Simulation summary

compound & symmetry & system & method & remark & result \\
\hline
VCo2Si & P6_3/mmc & double counting: fixed, bands: r2scan, kelvin: 600 & r2SCAN+DMFT at 600 K with a fixed double counting, paramagnetic & - & computed paramagnetic-phase band gap from dynamical mean-field theory 0.0 eV; m*/m_band (DMFT) 1.29; DMFT Sommerfeld coefficient Cel/T per formula unit 9.2 mJ/(mol K²); maximum persistent local magnetic moment along one axis in the paramagnetic state (DMFT) 0.13 Bohr magnetons; largest single-axis instantaneous local moment from dynamical mean-field theory 1.84 Bohr magnetons \\
Sc3CoIr2Sn3 & P-62m & - & DFT-r2SCAN & - & principal component of the electric field gradient at the scandium site 3.28 ×10²¹ V/m²; (Vxx − Vyy)/Vzz at the Sc site 0.51; modulus of the scandium nuclear quadrupole coupling e²Qq/h 17.4 MHz; highest Sc NQR frequency 3.63 MHz; principal component of the electric field gradient at the cobalt site 13.3 ×10²¹ V/m²; (Vxx − Vyy)/Vzz at the Co site 0.01 \\
tungsten difluoride dioxide & Pmc2_1 & n-type carriers & r2SCAN + SOC & - & Seebeck coefficient S at T = 300 K and doping concentration 1e+18 cm⁻³ -553 uV/K; Seebeck coefficient S at T = 300 K and doping concentration 1e+19 cm⁻³ -355 uV/K; Seebeck coefficient S at T = 300 K and doping concentration 1e+20 cm⁻³ -159 uV/K; Seebeck coefficient S at T = 300 K and doping concentration 1e+21 cm⁻³ -25 uV/K \\
Ta2PuRb2O7 & I4/mmm & - & DFT-r2SCAN & - & minimum tantalum–oxygen bond distance d_min 1.86 angstrom; minimum plutonium–oxygen bond distance d_min 2.70 angstrom; minimum rubidium–oxygen bond distance d_min 2.86 angstrom \\
CrCe3Na3O8 & R-3m & - & r2SCAN+U & - & magnetic polarization J 0.26 T; spin polarization at the Fermi level 100 % \\
PdNbP & Pnma & - & DFT-r2SCAN & - & avg. Bader vol. (Nb) 13.9 Å3; avg. Bader vol. (Pd) 15.2 Å3; avg. Bader vol. (P) 15.2 Å3 \\
ScZr3Zn6 & P21/m & - & DFT-r2SCAN & - & maximum ρλ over the transport axes 38.2 ×10⁻¹⁶ Ω m² \\
MgCN2 & Pnma & - & PET-OMat-S (machine-learned potential) & - & volume per atom 10.9 Å³/atom \\
ScHf3Zr2 & P-62m & - & Eliashberg theory (on r2SCAN's linear response, with PBEsol's spin-orbit correction) & - & γ (r2SCAN, with SOC correction if any) 9.98 mJ/(mol K²); r2SCAN superconducting critical temperature from the anisotropic Eliashberg equations with any spin–orbit coupling (SOC) correction applied 0.0 K; electron-phonon coupling parameter λel-ph 0.28; Tc (isotropic Migdal–Eliashberg) 0.0 K; product λ⟨ω²⟩ of EPC constant and mean square phonon frequency in r2SCAN, with any SOC correction 70 meV²; logarithmic average phonon frequency ω_log in r2SCAN, including any spin-orbit correction 13.9 meV \\
MgCe3K3Se8 & R-3m & - & r2SCAN+rVV10 & - & formation enthalpy -1.76 eV/atom \\
PdZnRb2F6 & Fm-3m & - & r2SCAN shifted to the HSE06 gap & - & long-wavelength index of refraction 1.61; high-frequency dielectric constant ε∞ 2.60; index of refraction n for 589 nm light 1.64; Abbe number Vd 25; energy at which direct absorption first reaches 1 per micrometre 3.73 eV; computed absorption onset energy minus bandgap 0.44 eV \\
inverse perovskite PbBa3O & Pm-3m & - & r2SCAN+rVV10 & metallic, and in good metals electrons carry most of the heat & Pugh ratio (K/G) 1.44; longitudinal speed of sound 3.48 km s⁻¹; transverse sound velocity 2.09 km s⁻¹; mean acoustic wave velocity 2.31 km s⁻¹; Debye characteristic temperature 216 K; κ_min 0.42 W m⁻¹ K⁻¹ \\
ZnAgPS4 & I-4 & hole carriers & HSE06 + SOC & - & maximum power factor per unit relaxation time (PF/τ) for Seebeck magnitudes ≥ 100 μV/K at 300 K 12 ×10¹⁰ W/(m K² s) \\
Co4Pt4Ni & I4/mmm & - & DFT-PBEsol & - & D(E) averaged from about 0.2 eV below to about 0.2 eV above EF 0.955 states/eV per atom; spin polarization near the Fermi level -41.93 %; largest single-site spin moment (m_max) 1.842 Bohr magnetons \\
Hg3ZnTe4 & P-43m & - & WC & - & formation enthalpy -0.17 eV/atom \\
ZnHfPN & R-3m & - & r2SCAN + SOC & The undoped crystal's own electrons and holes change the coefficient by 10 μV/K or more up to 10¹⁹ per cm³ at 600 K and up to 10²⁰ at 900 K, and the second set's often at heavier doping and lower temperature too. Those values hang on the gap, and on giving electrons and holes the same relaxation time. r2SCAN usually makes a gap too narrow. HSE06 gives these bands a gap of 0.78 eV & undoped conductivity σ along lattice vector a divided by scattering time τ at 300 K 0.0039 ×10¹⁸ per Ω m s; undoped conductivity σ along lattice vector a divided by scattering time τ at 600 K 0.35 ×10¹⁸ per Ω m s; undoped conductivity σ along lattice vector a divided by scattering time τ at 900 K 2.0 ×10¹⁸ per Ω m s; conductivity-to-relaxation-time ratio (undoped, c direction, 300 K) 0.0013 ×10¹⁸ per Ω m s; conductivity-to-relaxation-time ratio (undoped, c direction, 600 K) 0.10 ×10¹⁸ per Ω m s; conductivity-to-relaxation-time ratio (undoped, c direction, 900 K) 0.48 ×10¹⁸ per Ω m s \\
CuZnS2O8 & C2/m & - & DFT-HSE06 & - & computed band-gap energy 3.40 eV \\
CeCoSb2 & P4/nmm & - & DFT-r2SCAN & - & volume per atom 23.4 Å³/atom \\
MoUC2 (102) surface & Pnma & top layer U, then C, U and MoC2 & DFT-r2SCAN & - & μ_loc (topmost U atoms) 1.49 Bohr magnetons \\
MnAu4In & P4/mmm & - & DFT-r2SCAN & - & magnitude of the spin contribution to the manganese magnetic moment in the presence of SOC 4.26 Bohr magnetons \\
CdPb2S2Se & Cm & - & DFT-PBEsol & - & computed minimum direct energy gap 0.851 eV \\
Cu3AuPd2 & P4/mmm & - & optPBE-vdW & - & lowest Γ-point phonon frequency excluding acoustic modes (imaginary reported as negative) 81.06 cm-1 \\
Ta2Mn2Mg2O9 & P-3c1 & - & r2SCAN+U & - & avg. on-site spring constant k of Mg 154 N/m; avg. on-site spring constant k of Mn 134 N/m; avg. on-site spring constant k of Ta 577 N/m; avg. on-site spring constant k of O 218 N/m \\
RuHfZnO6 & P2_12_12_1 & - & r2SCAN+rVV10 & - & highest magnetic moment on any atom 1.04 Bohr magnetons; magnetic polarization J 0.23 T; magnitude of the spin polarization at the Fermi level 100 %; energy advantage of parallel spin alignment over the best alternative arrangement 7 meV per magnetic atom \\
SnGeSTe & R3m & - & DFT-HSE06 & - & computed band-gap energy 0.66 eV \\
LiBr(100)/CuCl(110), lattice match 2 & - & - & r2SCAN+rVV10 & - & separation work 0.144 J/m²; shortest interatomic distance across the interface 2.99 angstrom; dipole-induced potential shift at the interface -0.173 eV \\
AgYGe & P6_3mc & - & DFT-HSE06 & - & D(E) averaged from about 0.2 eV below to about 0.2 eV above EF 0.092 states/eV per atom \\
MgTi2O4 & I41/a & - & r2SCAN+U & - & constant-volume specific heat capacity at 298 K 0.708 J g⁻¹ K⁻¹ \\
ScMnPt2 & P4/mmm & - & DFT-r2SCAN & - & K0 164 GPa \\
PdGeTe & Pca2_1 & - & DFT-r2SCAN & - & L* 81; CIE a* 2; CIELAB b* (+ yellow, − blue) 0.00; CIELAB chroma C* 2 \\
Pr3HfAs2F7 & P-3 & - & DFT-r2SCAN & - & volume per atom 16.0 Å³/atom \\
KNa2RhBr6 & R3 & - & r2SCAN+rVV10 & - & average K Bader charge 0.84 e; average Na Bader charge 0.87 e; average Rh Bader charge 0.77 e; average Br Bader charge -0.56 e \\